* Al₇Cu₆Pd (space group P2/m, No. 10): BEEF-vdW conventional cell volume (14 atoms) 191.5 Å³, volume per atom 13.68 Å³
* ScGaO3 (space group R32): GGA-PBEsol conventional cell volume (hexagonal axes) 319.0 Å³, number of atoms in the cell 30
* Zr₂N (space group R-3m, No. 166): PET-OMat-S (machine-learned potential) conventional cell volume (hexagonal axes) 147.5 Å³, number of atoms in the cell 9
* LaSrLiF₆ (space group P3, No. 143): r²SCAN+rVV10 conventional cell volume 115.3 Å³, number of atoms in the cell 9
* Ca₂K₂AsSb (space group P4mm, No. 99): GGA-PBEsol conventional cell volume (6 atoms) 211.0 Å³
* AuHf₂ (space group I4/mmm, No. 139): GGA-PBEsol conventional cell volume (Z = 2) 119.5 Å³, volume per atom 19.91 Å³
* Ga3PAs2 (space group Imm2): GFN1-xTB (tight binding) conventional cell volume 281.5 Å³, number of atoms in the cell 12
* Ga₃AlCa₂B₄O₁₄ (space group R3, No. 146): r²SCAN conventional cell volume (hexagonal axes) 980.9 Å³, number of formula units Z 3, volume per atom 13.62 Å³
* Co₄TbB₄ (space group P4₂/nmc, No. 137): r²SCAN conventional cell volume (18 atoms) 173.2 Å³
* ZnMg₅O₆ (space group C2/m, No. 12): r²SCAN conventional cell volume (24 atoms) 224.6 Å³
* In₂CuAgSe₄ (space group I-4, No. 82): r²SCAN+rVV10+SOC conventional cell volume 413.2 Å³, number of atoms in the cell 16
* Co₃Ti₃GeSi₂ (space group P-62m, No. 189): PET-OMat-S (machine-learned potential) conventional cell volume (Z = 1) 119.5 Å³
* In₃Ta₄Sc₂C₃ (space group C2/c, No. 15): r²SCAN conventional cell volume (Z = 4) 781.0 Å³
* La3Rh2PtSn3 (space group P-62m): r²SCAN conventional cell volume 209.4 Å³, number of formula units Z 1
* TiCrAs₂ (space group P-3m1, No. 164): SevenNet-0 (machine-learned potential) conventional cell volume 68.07 Å³, number of formula units Z 1
* InAu₂Co (space group Pmmm, No. 47): r²SCAN (remark: doubtful: it relaxed to a cell whose proportions differ from the given one's by over 8%) conventional cell volume (4 atoms) 68.16 Å³, volume per atom 17.04 Å³